Computed values

With DFT (r2SCAN), we obtain for a pair made of a Mg atom occupying a B lattice site and a B vacancy in BN (space group F-43m, no. 216) (remark: Mg_B–v_B can rearrange into a lower defect) an association energy ((Mg(B)–V(B))¹⁻ from Mg(B)¹⁻ + V(B)⁰, positive means attraction) of 0.03 eV, an association energy ((Mg(B)–V(B))²⁻ from Mg(B)¹⁻ + V(B)¹⁻, positive means attraction) of -0.27 eV and an association energy ((Mg(B)–V(B))³⁻ from Mg(B)¹⁻ + V(B)²⁻, positive means attraction) of -0.26 eV.
Calculations on a pair made of a Ca atom occupying an Y lattice site and an Y vacancy in C-type Y₂O₃ with PBE0 (remark: Ca_Y–v_Y(-4) may not be converged) yield an association energy ((Ca(Y)–V(Y))⁴⁻ from Ca(Y)¹⁻ + V(Y)³⁻, positive means attraction) of -0.94 eV.
With DFT (r2SCAN), we obtain for a pair made of O at a substitutional site and Sn at a substitutional site in diamond (C) an association energy ((O(C)–Sn(C))²⁺ from O(C)²⁺ + Sn(C)⁰, positive means attraction) of 2.72 eV, an association energy ((O(C)–Sn(C))¹⁺ from O(C)¹⁺ + Sn(C)⁰, positive means attraction) of 3.07 eV, an association energy ((O(C)–Sn(C))⁰ from O(C)⁰ + Sn(C)⁰, positive means attraction) of 3.45 eV, an association energy ((O(C)–Sn(C))¹⁻ from O(C)¹⁻ + Sn(C)⁰, positive means attraction) of 4.24 eV and an association energy ((O(C)–Sn(C))²⁻ from O(C)²⁻ + Sn(C)⁰, positive means attraction) of 5.03 eV.
With hybrid DFT (HSE06), we obtain for a pair made of a Be vacancy and a Be vacancy in α-BeO (remark: v_Be–v_Be(-3) may not be converged; v_Be–v_Be can rearrange into a lower defect) an association energy ((V(Be)–V(Be))³⁻ from V(Be)²⁻ + V(Be)¹⁻, positive means attraction) of -0.43 eV.